DFT results

According to r2SCAN, monoclinic In8Sn2Bi (space group C2/m) has a main component V_zz of the EFG tensor at Sn of -6.64 ×10²¹ V/m², a η_Q(Sn) of 0.13, a main component V_zz of the EFG tensor at Bi of -29.2 ×10²¹ V/m², a η_Q(Bi) of 0.64, a magnitude of e²qQ/h at the Bi site of 298 MHz and a frequency of the uppermost Bi NQR line of 48.0 MHz.
At the r²SCAN+U level, Co3Cr(PO4)4 (space group Pm) shows a main component V_zz of the EFG tensor at Cr of -5.12 ×10²¹ V/m², a η_Q(Cr) of 0.16, a magnitude of e²qQ/h at the Cr site of 18.6 MHz and a frequency of the uppermost Cr NQR line of 9.32 MHz.
At the r²SCAN+U+rVV10 level, monoclinic FeRe2O8 (space group C2/m) shows a main component V_zz of the EFG tensor at Fe of 18.8 ×10²¹ V/m², a η_Q(Fe) of 0.12, a main component V_zz of the EFG tensor at Re of 8.91 ×10²¹ V/m², a η_Q(Re) of 0.95, a magnitude of e²qQ/h at the Re site of 418 MHz and a frequency of the uppermost Re NQR line of 111 MHz.
According to r2SCAN, orthorhombic KCuHfSe2S (space group Cmcm) has a main component V_zz of the EFG tensor at K of 1.13 ×10²¹ V/m², a η_Q(K) of 0.31, a magnitude of e²qQ/h at the K site of 1.65 MHz, a frequency of the uppermost K NQR line of 0.837 MHz, a main component V_zz of the EFG tensor at Cu of 1.85 ×10²¹ V/m² and a η_Q(Cu) of 0.53.
At the r2SCAN level, tetragonal Ca2Cu4InSn3 (space group P-4m2) shows a main component V_zz of the EFG tensor at Ca of 0.95 ×10²¹ V/m², a η_Q(Ca) of 0.32, a magnitude of e²qQ/h at the Ca site of 0.938 MHz, a frequency of the uppermost Ca NQR line of 0.199 MHz, a main component V_zz of the EFG tensor at In of -7.35 ×10²¹ V/m² and a η_Q(In) of 0.00.
At the r2SCAN level, orthorhombic ZrCuSi (space group Pnma) shows a main component V_zz of the EFG tensor at Zr of -4.09 ×10²¹ V/m², a η_Q(Zr) of 0.49, a magnitude of e²qQ/h at the Zr site of 17.4 MHz, a frequency of the uppermost Zr NQR line of 5.01 MHz, a main component V_zz of the EFG tensor at Cu of 1.61 ×10²¹ V/m² and a η_Q(Cu) of 0.56.
At the r²SCAN+rVV10 level, monoclinic N2BrCl (space group C2/c) shows a main component V_zz of the EFG tensor at N of -11.4 ×10²¹ V/m², a η_Q(N) of 0.00, a magnitude of e²qQ/h at the N site of 5.65 MHz, a frequency of the uppermost N NQR line of 4.25 MHz, a main component V_zz of the EFG tensor at Br of 129 ×10²¹ V/m² and a η_Q(Br) of 0.05.
At the r2SCAN level, Fe2NiIr (space group I4/mmm) shows a main component V_zz of the EFG tensor at Fe of -0.97 ×10²¹ V/m², a η_Q(Fe) of 0.00 and a η_Q(Ni) of 0.00.
According to r2SCAN, tetragonal Zr5Te4 (space group I4/m) has a main component V_zz of the EFG tensor at Te of 5.81 ×10²¹ V/m² and a η_Q(Te) of 0.08.
At the r2SCAN level, Ca3Al2Sn2 (space group Immm) shows a main component V_zz of the EFG tensor at Al of -1.64 ×10²¹ V/m², a η_Q(Al) of 0.26, a magnitude of e²qQ/h at the Al site of 5.83 MHz, a frequency of the uppermost Al NQR line of 1.73 MHz, a main component V_zz of the EFG tensor at Sn of -3.38 ×10²¹ V/m² and a η_Q(Sn) of 0.00.
At the r²SCAN+rVV10 level, C8H15N3S (space group P-1) shows a main component V_zz of the EFG tensor at S of 21.6 ×10²¹ V/m², a η_Q(S) of 0.43, a magnitude of e²qQ/h at the S site of 36.3 MHz and a frequency of the uppermost S NQR line of 18.7 MHz.
According to r²SCAN+rVV10, orthorhombic AgGa4Se7 (space group Pmn21) has a main component V_zz of the EFG tensor at Ag of 15.3 ×10²¹ V/m² and a η_Q(Ag) of 0.31.
At the r²SCAN+U level, CuMg2(PO4)2 (space group P-1) shows a main component V_zz of the EFG tensor at Cu of -11.2 ×10²¹ V/m², a η_Q(Cu) of 0.03, a magnitude of e²qQ/h at the Cu site of 59.6 MHz, a frequency of the uppermost Cu NQR line of 29.8 MHz, a main component V_zz of the EFG tensor at Mg of 1.13 ×10²¹ V/m² and a η_Q(Mg) of 0.25.
According to r²SCAN+rVV10, rhombohedral InHf4S8 (space group R-3m) has a main component V_zz of the EFG tensor at In of -3.50 ×10²¹ V/m², a η_Q(In) of 0.00, a magnitude of e²qQ/h at the In site of 65.3 MHz and a frequency of the uppermost In NQR line of 10.9 MHz.
At the r2SCAN level, orthorhombic MgPd14Ag (space group Amm2) shows a main component V_zz of the EFG tensor at Mg of 0.52 ×10²¹ V/m², a η_Q(Mg) of 0.56, a magnitude of e²qQ/h at the Mg site of 2.52 MHz, a frequency of the uppermost Mg NQR line of 0.718 MHz, a main component V_zz of the EFG tensor at Ag of 6.52 ×10²¹ V/m² and a η_Q(Ag) of 0.15.
According to r2SCAN, tetragonal HfRuIr6 (space group P4/mmm) has a main component V_zz of the EFG tensor at Hf of -0.66 ×10²¹ V/m², a η_Q(Hf) of 0.00, a magnitude of e²qQ/h at the Hf site of 53.5 MHz, a frequency of the uppermost Hf NQR line of 11.5 MHz, a main component V_zz of the EFG tensor at Ru of 2.06 ×10²¹ V/m² and a η_Q(Ru) of 0.00.